Simulation summary

r2SCAN run on Zn4Sn3GeN8 (P1), at 15 gigapascals finished: lowest optical phonon at the zone centre (negative if imaginary) = 97.79 cm⁻¹
PET-OMat-S (machine-learned potential) run on Mg4Zn2S4TeSe (Cm), applied [001]–[010] shear of +1.5% finished: lowest optical phonon at the zone centre (negative if imaginary) = 60.00 cm⁻¹
r2SCAN run on LaInTe2 (R3m), uniaxial [11-20] strain of +2%, laterally clamped finished: lowest optical phonon at the zone centre (negative if imaginary) = 38.79 cm⁻¹, mean electronic relative permittivity = 9.199, long-wavelength refractive index (mean over directions) = 3.033
HSE06 run on Pd3In2 (I4/mmm), lattice fixed to that of Pd3Al2 finished: lowest optical phonon at the zone centre (negative if imaginary) = 128.0 cm⁻¹
PBEsol run on chalcopyrite copper indium sulfide, at 4.5 gigapascals finished: lowest optical phonon at the zone centre (negative if imaginary) = 62.94 cm⁻¹, mean lattice thermal conductivity at 300 K = 9.731 W/(m K), lattice thermal conductivity across the c axis at 300 K = 9.548 W/(m K), lattice thermal conductivity along the c axis at 300 K = 10.10 W/(m K), mean lattice thermal conductivity at 300 K with a single isotope of each element = 9.809 W/(m K) [experimental value: CuInS2 (chalcopyrite, I-42d) at ambient pressure: thermal conductivity = 0.037 W/(cm K)]
rVV10 run on Sb2Se2Te (R-3m) finished: lowest optical phonon at the zone centre (negative if imaginary) = 43.13 cm⁻¹
PBEsol run on Zn2Pb2AsP2Sb (C2) finished: lowest optical phonon at the zone centre (negative if imaginary) = 46.07 cm⁻¹
PBEsol run on HfSn2PtS8 (C2/m) finished: lowest optical phonon at the zone centre (negative if imaginary) = -67.80 cm⁻¹
PET-OMat-S (machine-learned potential) run on YRh2B2C (I4/mmm), at 20 gigapascals finished: lowest optical phonon at the zone centre (negative if imaginary) = 106.1 cm⁻¹
Stillinger-Weber (force field) run on ordered HgSe0.2Te0.8 (I-4) finished: lowest optical phonon at the zone centre (negative if imaginary) = 51.46 cm⁻¹
PET-OMat-S (machine-learned potential) run on Zr2MnZn (P4/mmm) finished: lowest optical phonon at the zone centre (negative if imaginary) = 80.12 cm⁻¹
PBEsol run on Ba2MgCd3Ge4 (C222) finished: lowest optical phonon at the zone centre (negative if imaginary) = 31.56 cm⁻¹
MACE-MPA-0+D3(BJ) (machine-learned potential) run on BSb (boron antimonide) (P42/mnm) finished: lowest optical phonon at the zone centre (negative if imaginary) = 29.88 cm⁻¹
HSE06 run on AlZr4InC2 (P-6m2) finished: lowest optical phonon at the zone centre (negative if imaginary) = 67.04 cm⁻¹
HSE06 run on TiNb3C4 (Pm-3m), lattice fixed to that of Nb3CrC4 finished: lowest optical phonon at the zone centre (negative if imaginary) = 230.1 cm⁻¹
rVV10 run on SeOF2 (Pca21), at 4 GPa finished: lowest optical phonon at the zone centre (negative if imaginary) = 37.78 cm⁻¹
SevenNet-l3i5 (machine-learned potential) run on HfCoZn (Cmcm), uniaxial [100] strain of +1.5%, laterally clamped finished: lowest optical phonon at the zone centre (negative if imaginary) = 88.64 cm⁻¹
PBEsol run on VCo5 (Cmmm) (remark: doubtful) finished: lowest optical phonon at the zone centre (negative if imaginary) = 184.6 cm⁻¹
r2SCAN run on ScIn3GaN5 (R3m) finished: lowest optical phonon at the zone centre (negative if imaginary) = 54.85 cm⁻¹
PBEsol run on Pb4S2SeTe (Cm) finished: lowest optical phonon at the zone centre (negative if imaginary) = 16.55 cm⁻¹
PBEsol run on B2PAs (P-4m2), (100)-plane biaxial strain: +1.5%, cell clamped out of plane finished: lowest optical phonon at the zone centre (negative if imaginary) = 246.0 cm⁻¹
optPBE-vdW run on ordered InP0.75Sb0.25 (Amm2) finished: lowest optical phonon at the zone centre (negative if imaginary) = 30.30 cm⁻¹
PET-MAD-S 1.6 (machine-learned potential) run on Ga6AsP5 (C222) finished: lowest optical phonon at the zone centre (negative if imaginary) = 88.22 cm⁻¹
r2SCAN run on Zn3STe2 (Imm2) finished: lowest optical phonon at the zone centre (negative if imaginary) = 57.95 cm⁻¹, mean electronic relative permittivity = 7.152, long-wavelength refractive index (mean over directions) = 2.674